HISS+SOC run on Nb in Im-3m finished: electronic DOS in a window of about ±0.2 eV centered on the Fermi energy = 1.202 states/eV per atom, average electron speed at the Fermi level = 6.782 10⁵ m/s
DFT-HSE06 run on amorphous Si3N4, H on N's site, mean over sites (remark: this method missed its lab check in oxides; a learned potential made the glass) finished: vertical transition level (+1 → +2) relative to the valence band maximum = 0.22 eV, vertical charge transition level below the CBM, charge +1 to +2 = 4.02 eV, vertical transition level (+1 → 0) relative to the valence band maximum = 2.94 eV, vertical charge transition level below the CBM, charge +1 to 0 = 1.29 eV
DFT-HSE06 run on CaMn(BO₃)₂ in #148, (101̄4) slab, O termination above O and B, from the bulk band edges finished: surface ionization potential = 8.33 eV
r²SCAN with hybrid band edges run on a-Al₀.₈Ga₀.₂O₁.₅ in contact with gallium nitride (remark: a learned potential made the glass) finished: valence band discontinuity (barrier for holes) = 1.324 eV
DFT-HSE06 run on Cr3N2 in I4/mmm finished: calculated electronic band gap = 0.00 eV
DFT-r2SCAN run on Zr-V-Fe compound ZrVFe in #38 finished: calculated electronic band gap = 0.00 eV
DFT-r2SCAN run on Y-Ru-Rh compound Y₂RuRh in #123 finished: V/N = 19.7 Å³ per atom
DFT-r2SCAN run on lithium tantalum chloride (Li₆Ta₃Cl₁₃) in #225 finished: net magnetization = 0.00 μB per atom
DFT-r2SCAN run on yttrium silver nitride (Y₃AgN) in #74 finished: K0 = 90 GPa
DFT-r2SCAN run on magnesium rhodium iridium oxide (Mg₂RhIrO₆) in #146, at 600 kelvin finished: median phonon mean free path for heat conduction = 24 nm, thermal-conductivity-weighted median phonon group velocity = 3.4 km s⁻¹, κ-weighted median phonon relaxation time = 6.3 ps
HSE06+BSE run on zinc silver rhodium hydride (ZnAgRhH₆) in #216 finished: lowest bright exciton energy = 2.882 eV, real part of the complex refractive index at 589 nm with excitonic effects = 2.920
DFT-r2SCAN run on Cu₂BeGeS₄ in #121, neutral point defect Vac_Be, in the beryllium-rich limit finished: formation energy of the unrelaxed defect = 2.58 eV
r²SCAN+rVV10 run on rubidium manganese antimonide (RbMnSb) in #129, at 300 kelvin finished: 3rd-order/2nd-order force ratio in percent for thermal displacements with classical statistics = 24, four-phonon percentage of the total scattering rate of heat-carrying phonons = 10, off-diagonal contribution to lattice thermal conductivity in percent = 2
r²SCAN+rVV10 run on yttrium scandium antimonide (YSc₂Sb₃) in #139 finished: shortest Sc–Sb bond length = 2.91 Å, shortest Y–Sb bond length = 2.99 Å
DFT-HSE06 run on tribarium tungstate (Ba₃WO₆) in #2 finished: calculated minimum vertical gap between the valence and conduction bands = 4.35 eV, calculated band gap in the presence of spin-orbit coupling = 4.27 eV, calculated direct band gap with SOC = 4.32 eV
DFT-PBEsol run on CdZn7Te8 in P3m1 (remark: doubtful) finished: mean electronic dielectric constant ε∞ = 8.795, κl,avg (300 K) = 7.169 W m-1 K-1, κL perpendicular to c at 300 K = 7.827 W m-1 K-1, κL along the c axis at 300 K = 5.855 W m-1 K-1, average lattice thermal conductivity of the isotopically pure crystal at 300 K = 7.385 W m-1 K-1, directionally averaged long-wavelength refractive index = 2.966
DFT-r2SCAN run on Hf6NiGe2 in P-62m finished: Ge NQCC (absolute value) = 20.8 MHz, maximum germanium nuclear quadrupole resonance (NQR) frequency = 3.46 MHz
DFT-r2SCAN run on BiAuOS in #12 finished: DOS at the Fermi level (SOC included) = 0.02 per eV per atom
DFT-r2SCAN run on Mg0.25Zn0.75SiP2 in I-42d, random alloy finished: heat of mixing = 9.4 meV/atom, alloy interaction parameter = 0.200 eV per shared site, volumetric mass density = 3.11 g cm⁻³, (V − V_Vegard)/V_Vegard = 0.0 %
DFT-r2SCAN run on neptunium palladium silicide (NpPd₂Si₂) in #139, (100) slab, slab thickness = 6.0 Å (remark: not the ground state) finished: calculated electronic band gap = 0.00 eV
r²SCAN+rVV10 run on strontium bismuth oxide (SrBi₅O₉) in #1 finished: ωp = 1.48 eV, rms Fermi velocity ⟨v_F²⟩^(1/2) = 5.54 ×10⁵ m/s, ρ0 × λ = 124 ×10⁻¹⁶ Ω m², plasma frequency along the direction where it is lowest = 0.06 eV, largest principal plasma frequency = 2.52 eV, figure of merit ρλ along the optimal transport axis = 42.5 ×10⁻¹⁶ Ω m²
r²SCAN+rVV10 run on inverse perovskite La₃SnN finished: E_form = -1.19 eV atom⁻¹
r²SCAN + SOC run on silver tetrafluoroaurate (AgAuF₄) in #140, conduction electrons (remark: The undoped crystal's own electrons and holes change the coefficient by 10 μV/K or more up to 10¹⁸ per cm³ at 900 K, and the second set's often at heavier doping and lower temperature too. Those values hang on the gap, and on giving electrons and holes the same relaxation time. r2SCAN usually makes a gap too narrow. HSE06 gives these bands a gap of 2.66 eV) finished: maximum PF/τ at 300 K = 12 ×10¹⁰ W/(m K² s), maximum PF/τ at 600 K = 25 ×10¹⁰ W/(m K² s), maximum PF/τ at 900 K = 28 ×10¹⁰ W/(m K² s)
r²SCAN+rVV10 run on cubic yttrium dihydride (110)/cubic zinc sulfide (110) (remark: this method failed a lab check: work of separation) finished: work per unit area to separate the interface into two free surfaces = 1.47 J m⁻²